Simulation summary

1. Al₂TeO₆ in P3̄1m: HSE06+BSE binding energy E_b of the lowest-energy direct exciton 0.475 eV, lowest bright exciton energy 3.285 eV, RI at 589 nm (incl. excitons) 1.941
2. RuCsRb₂F₆ in Fm3̄m: DFT (PBEsol) net spin moment 0.10 μB per atom